Calculations on Y3FeCo8 (R-3m, #166) with r²SCAN yield a magnetisation of 0.86 T and a spin polarisation at Fermi level of -59 %.
With r²SCAN, we obtain for FeNi7 (Fm-3m) a magnetisation of 1.09 T and a spin polarisation at Fermi level of -67 %.
With r2SCAN+U, we obtain for Ag5CuF8 (I-4, #82) a magnetisation of 0.13 T.
Calculations on Li3Mg2UO6 (C2/m) with r2SCAN+U yield a magnetisation of 0.094 T.
Calculations on MoRh3Pt12 (P4/mmm, #123) with r²SCAN yield a magnetisation of 0.15 T and a spin polarisation at Fermi level of -11 %.
With r²SCAN, we obtain for Fe6CoGe (P4/mmm, #123) a magnetisation of 2.18 T and a spin polarisation at Fermi level of -43 %.
With r²SCAN, we obtain for V2MnPd8 (C2/m, #12) a magnetisation of 0.047 T and a spin polarisation at Fermi level of -35 %.
With r2SCAN+rVV10, we obtain for Ba3PuTe4 (Cmmm) a magnetisation of 0.21 T and a spin polarisation at Fermi level of 69 %.
Calculations on CoAm2(SO4)2(TeO3)2 (P-1, #2) with r2SCAN+U yield a magnetisation of 0.35 T.
Calculations on RbNa2UCl6 (R3, #146) with r2SCAN+U yield a magnetisation of 0.12 T.
With r²SCAN, we obtain for Ba8RhPd2In (P2/m, #10) a magnetisation of 0.016 T and a spin polarisation at Fermi level of -12 %.
With r2SCAN+rVV10, we obtain for LaMnSbO (P4/nmm, #129) a magnetisation of 0.00 T.
With r2SCAN+U, we obtain for Li3FeV(P2O7)2 (P1, #1) a magnetisation of 0.26 T.
With r2SCAN+U, we obtain for KNpO2(NO3)3 (C2/c, #15) a magnetisation of 0.051 T.
Calculations on Sr2NpO4 (Pbam, #55) with r²SCAN yield a magnetisation of 0.31 T.
With r²SCAN, we obtain for MnPdCu2 (P4/mmm, #123) a magnetisation of 1.04 T and a spin polarisation at Fermi level of -15 %.
Calculations on Ba2NpVS6 (C2/m, #12) with r²SCAN yield a magnetisation of 0.19 T and a spin polarisation at Fermi level of 100 %.
Calculations on Ni5Pt (P-62m, #189) with r²SCAN yield a magnetisation of 0.70 T and a spin polarisation at Fermi level of -79 %.
Calculations on NiNb4S8 (P6_3/mmc, #194) with r²SCAN yield a magnetisation of 0.085 T and a spin polarisation at Fermi level of 7 %.
Calculations on Ba2YHfO6 (Fm-3m, #225) with r²SCAN yield a magnetisation of 0.073 T and a spin polarisation at Fermi level of -99 %.
With r2SCAN+rVV10, we obtain for Rb3La2PuTe6 (C2/m) a magnetisation of 0.12 T.
Calculations on Ag6MnF12 (R-3, #148) with r²SCAN yield a magnetisation of 0.042 T and a spin polarisation at Fermi level of 100 %.
Calculations on NiPd12Au6 (R-3, #148) with r²SCAN yield a magnetisation of 0.14 T and a spin polarisation at Fermi level of -58 %.
Calculations on NbFe4Co (F-43m, #216) with r²SCAN yield a magnetisation of 1.53 T and a spin polarisation at Fermi level of -61 %.